RbKTe$_5$ (Cm, monoclinic) by r²SCAN -> unit cell volume (Z = 2) 548.7 Å³
C6H12Cl6N8O2P6 (P-1) by r2SCAN+rVV10 -> volume of the unit cell (40 atoms) 511.2 Å³
In3BP4 (Pmm2) by GGA-PBEsol -> unit cell volume 169.9 Å³, number of atoms in the cell 8
FeSbO$_2$F$_2$ (C2/c, monoclinic) by r2SCAN+U -> volume of the unit cell 318.2 Å³, number of formula units Z 4